First-principles data

Q: What does DFT-r2SCAN give for Cu2ZrIn (Fm-3m)?
A: The energy above hull is 0.0 meV/atom, the cohesive energy is 4.25 eV/atom, the states at Fermi level is 0.32 per eV per atom, the unenhanced Sommerfeld coefficient is 3.00 mJ/(mol K²) and the density is 8.49 g/cm³.

Task: estimate the DFT-r2SCAN result for Sc5Co4Al (P4/mmm).
Answer: energy above hull 4 meV/atom, cohesive energy 4.61 eV/atom, states at Fermi level 0.43 per eV per atom, unenhanced Sommerfeld coefficient 10.0 mJ/(mol K²) and density 4.94 g/cm³